DFT results

r2SCAN run on Y₇Ir₃ (space group P6₃mc, hexagonal) finished: volume per atom = 26.1 Å³/atom
rVV10 run on NiSO4·H2O (space group C2/c) (remark: in its own antiferromagnetic order) finished: net magnetic moment μ = 0.00 μB/atom
r2SCAN run on LaPdPt₂ (space group P4/mmm, tetragonal) finished: EFG Vzz (La) = -4.42 ×10²¹ V/m², quadrupole asymmetry parameter for lanthanum = 0.00, La quadrupolar coupling magnitude = 22.0 MHz, highest pure quadrupole resonance frequency of lanthanum = 4.72 MHz, EFG Vzz (Pd) = -11.2 ×10²¹ V/m², quadrupole asymmetry parameter for palladium = 0.00
r2SCAN + spin-orbit coupling run on CaNbO₄ (space group P1̄, triclinic), electrons in the conduction band finished: Seebeck coefficient α for a doping density of 1e+18/cm³ at room temperature = -683 μV/K, Seebeck coefficient α for a doping density of 1e+19/cm³ at room temperature = -485 μV/K, Seebeck coefficient α for a doping density of 1e+20/cm³ at room temperature = -289 μV/K, Seebeck coefficient α for a doping density of 1e+21/cm³ at room temperature = -108 μV/K
r2SCAN with HSE06 band edges run on hexagonal-diamond Ge (space group P6₃/mmc, hexagonal), Si_Ge, in the growth limit that most favours this defect finished: defect formation energy ΔHD,q (q = 0, EF = EV) = 0.05 eV
r2SCAN run on RhIr6Pt (space group P4/mmm) finished: absorption cross section per unit volume of a small sphere in water from 400 to 700 nm = 6.9 μm²/μm³, absorption cross section per unit volume of a small sphere in water from 700 to 1350 nm = 1.7 μm²/μm³
r2SCAN + spin-orbit coupling run on CrVSe3 (space group R-3) finished: spin contribution to the magnetization = 0.58 T
DD-RSH-CAM run on AgTaO₃ (space group R3̄c, rhombohedral), Agᵢ finished: charge-state transition level (3+/2+) referenced to the VBM = 1.51 eV, charge-state transition level (3+/2+) under the CBM = 2.73 eV, charge-state transition level (2+/+) referenced to the VBM = 1.91 eV, charge-state transition level (2+/+) under the CBM = 2.33 eV
LDA+U run on VBr₂ (space group P3̄m1, trigonal) finished: largest on-site spin moment = 2.719 μ_B
r2SCAN run on Sr₂PdZn₄Ge₃ (space group P4̄m2, tetragonal) finished: ωp = 3.69 eV, square root of the mean-square Fermi velocity = 5.60 ×10⁵ m/s, interconnect figure of merit ρλ = 24.0 ×10⁻¹⁶ Ω m², minimum plasma frequency = 2.70 eV, maximum plasma energy ħω_p = 4.10 eV, electrical resistivity times electron mean free path (ρ·λ) for transport along the best axis = 20.2 ×10⁻¹⁶ Ω m²
r2SCAN+rVV10 run on Fm-3m Pt(111) on P3121 AlAsO4(01-12), fit 2 (remark: this method failed a lab check: work of separation) finished: work of separation W_sep = 1.34 J m-2
r2SCAN run on Mg₃Pt₅B (space group P6̄2m, hexagonal), (112̄0)-oriented surface finished: surface energy = 1.53 J m-2
HSE06 run on Pb2Sn2SeTe3 (space group R3m), +0.5% biaxial strain in the (0001) plane finished: lattice constant a = 4.505 Å, length of lattice vector c = 43.88 Å, density = 7.192 g/cc, mean NN distance = 3.146 Å, out-of-plane strain normal to (0001) = -0.988 %
r2SCAN+rVV10 run on LaScO₃ (space group P2₁/m, monoclinic), (001)-oriented surface, 6.4-Å-thick slab finished: surface energy = 0.81 J m-2
r2SCAN run on LaZnIn (space group P6₃mc, hexagonal) finished: rigidity modulus = 41.2 GPa, E = 101 GPa, Poisson's ratio σ = 0.22, density = 6.85 g/cc, bulk modulus (K) = 58.7 GPa, universal elastic anisotropy index = 0.36
a dielectric-dependent hybrid + spin-orbit coupling run on β-Al1.5Ga0.5O3/β-Al1.25Ga0.75O3 on β-Al0.75Ga1.25O3(−201) (remark: this method failed a lab check: barrier for holes) finished: valence band offset Ev(β-Al₁.₅Ga₀.₅O₃) − Ev(β-Al₁.₂₅Ga₀.₇₅O₃) = -0.106 eV
HISS+SOC run on ordered ZrS₀.₅Se₁.₂₅Te₀.₂₅ (space group P3m1, trigonal) finished: N(E) within ~0.4 eV of EF = 0.148 states/eV per atom
r2SCAN run on Sc₃Ni₆Ga₂ (space group Im3̄m, cubic) (remark: metallic, and in good metals electrons carry most of the heat) finished: K/μ = 1.74, longitudinal speed of sound = 5.72 km s⁻¹, S-wave velocity VS = 3.27 km s⁻¹, Debye-averaged speed of sound = 3.63 km s⁻¹, Debye temperature (ΘD) = 447 K, minimum lattice thermal conductivity κ_min = 1.2 W m-1 K-1
r2SCAN run on La4MgGa3 (space group P4/mmm) finished: unscreened free-carrier plasma energy ħω_p = 2.38 eV, lowest principal unscreened plasma frequency = 2.19 eV, energy of the lowest-lying plasmon = 11.93 eV, Q_LSP (−ε′/ε″) at 633 nm = 0.10, fraction of incident sunlight absorbed by an opaque specimen = 39 %, luminous transmittance T_lum for a 10 nm thin film = 19 %
r2SCAN run on SrInAlTe₂Se₂ (space group Pnc2, orthorhombic) finished: ΔEf = -1.14 eV atom⁻¹
r2SCAN+U run on CsUF6 (space group R-3) finished: elastic tensor component C11 = 34.2 GPa, elastic tensor component C12 = 10.0 GPa, elastic tensor component C13 = 2.6 GPa, elastic tensor component C33 = 30.0 GPa, elastic tensor component C44 = 3.1 GPa, elastic tensor component C14 = -2.4 GPa
r2SCAN+rVV10 run on Na4RaBr6 (space group Cmcm) finished: volume per atom = 28.9 Å³/atom
r2SCAN run on Sc₂NiGa (space group Fm3̄m, cubic) finished: B0 = 101 GPa
r2SCAN run on MnFePd₃ (space group C2/m, monoclinic) finished: maximum ρλ over the transport axes = 30.7 ×10⁻¹⁶ Ω m²
r2SCAN run on γ-Li₃VO₄ finished: elastic tensor component C44 = 45.9 GPa, elastic tensor component C55 = 37.5 GPa, elastic tensor component C66 = 33.4 GPa
r2SCAN run on IrPt₂Al₃ (space group P4/mmm, tetragonal) finished: maximum ρλ over the transport axes = 14.5 ×10⁻¹⁶ Ω m²
r2SCAN+rVV10 run on TaN(101̄1) (P6̄m2)/As₂Te₃(100), lattice match 2 finished: shortest nearest-neighbor distance across the interface = 2.66 Å, dipole potential step across the interface = -0.302 eV
r2SCAN run on D022 HfAl3 (space group I4/mmm), wavelength: 633, thickness: 10 finished: minimum plasma frequency over polarization directions = 4.74 eV, second-highest principal plasma energy divided by the highest = 1, 633 nm reflectivity = 48 %, Q_LSP (−ε′/ε″) at 633 nm = 0.00, lightness index L* = 78, a* value = -3
r2SCAN run on TaCrSi (space group P-62m), (10-10) surface, ending in Ta over Si finished: average surface stress (fxx + fyy)/2 (positive in tension) = 3.3 N/m
HSE06 run on BaLaMgRuO₆ (space group I4̄, tetragonal), (100)-oriented surface, top layer 2 O, then BaLaMgRuO₂, from the bulk band edges finished: surface ionization potential (IP) = 6.65 eV
r2SCAN+rVV10 run on C4H12AgNS5 (space group Cc) finished: electron occupation of the 1s subshell per hydrogen atom = 0.6, H 1s-band center vs. VBM (occupied states) = -6.83 eV, electron occupation of the 3p subshell per sulfur atom = 4.1, S 3p-band center vs. VBM (occupied states) = -3.55 eV
r2SCAN+rVV10 run on YScTe₂ (space group P3̄m1, trigonal) finished: EFG Vzz (Te) = 4.14 ×10²¹ V/m², quadrupole asymmetry parameter for tellurium = 0.00